r²SCAN+rVV10 predicts that the (0001) surface of Zr2SnC MAX phase (P63/mmc) has a work function Φ of 4.99 eV.
r²SCAN+U predicts that Fe3SnV2P6O24 (P1) has a ρ of 3.63 g/cc.
r²SCAN+rVV10 gives ordered Hg0.25Cd0.75Se (Pmn21) an energy above the hull (EAH) of 11 meV per atom, an energy of cohesion of 2.54 eV/atom, a ρ of 6.20 g/cc and a formation energy with SOC of -0.599 eV/atom.
r2SCAN gives Nb9O25As (C2) a calculated band gap E_g of 2.73 eV.
r²SCAN+U gives PuSrRbCl6 (P-31c) a magnetic moment of 0.56 μ_B/atom.
r²SCAN+rVV10 gives IrBa4I2Br (P2/m) a Ba 5p PDOS per atom integrated over occupied states of 6.0, a centre of gravity of the occupied Ba 5p states with respect to the Fermi energy of -14.65 eV, an Ir 5d PDOS per atom integrated over occupied states of 8.8, a centre of gravity of the occupied Ir 5d states with respect to the Fermi energy of -2.20 eV, an I 5p PDOS per atom integrated over occupied states of 5.7 and a centre of gravity of the occupied I 5p states with respect to the Fermi energy of -5.19 eV.
r2SCAN predicts that ordered Cu2Se2.5S0.5 (Pmmn) has an electric field gradient (EFG) V_zz at sulfur nuclei of 5.52 ×10²¹ V/m², a S-site field-gradient asymmetry parameter of 0.69, a S NQCC (absolute value) of 9.27 MHz and a highest-frequency S NQR line of 4.99 MHz.
r²SCAN with HSE06 band edges gives antisite Mg on the Ag sublattice (Mg_Ag) in VMgAgO4 (Pnma) (in equilibrium with the host's decomposition products) (remark: further charges may be stable) a defect formation energy at mid-gap of 1.14 eV.
r²SCAN+rVV10 gives Ba2RhAg (R3m) an average volume per atom of 38.0 A^3/atom.
r2SCAN gives Zn2InSbO6 (R3) a bulk modulus K of 184 GPa.
r²SCAN+U gives AuCrS2O8 (C2/m) a magnitude of m_s(Cr) with SOC of 2.43 Bohr magnetons.
r2SCAN gives Sc6Sb2As3Te (C2/m) a PDOS(E_F) of scandium 3d orbitals per eV per atom of Sc of 0.38, a PDOS(E_F) of antimony 5s orbitals per eV per atom of Sb of 0.001, a PDOS(E_F) of antimony 5p orbitals per eV per atom of Sb of 0.093, a PDOS(E_F) of arsenic 4s orbitals per eV per atom of As of 0.002, a PDOS(E_F) of arsenic 4p orbitals per eV per atom of As of 0.050 and a PDOS(E_F) of tellurium 5s orbitals per eV per atom of Te of 0.001.
HSE06 gives the P–O complex (P_Ge–O_i) in zinc-blende Si0.5Ge0.5 (modeled as an ordered alloy) a (1+/1-) CTL above the VBM of 0.94 eV and a (1+/1-) CTL below the CBM of 0.16 eV.
HSE06 gives TaZrSi (P4/nmm) a lowest zone-center optical phonon frequency (negative if imaginary) of 133.7 1/cm.
HSE06 gives ZnMgSi2O6 orthopyroxene a calculated direct band gap of 5.94 eV and a calculated band gap in the presence of spin-orbit coupling of 5.94 eV.
r²SCAN+rVV10 predicts that NpLiCl6 (R-3) has a calculated direct band gap of 1.02 eV.